Simulation summary

According to DFT-r2SCAN, KNbO2 (R3m) has a magnetization M of 0.00 μB/atom.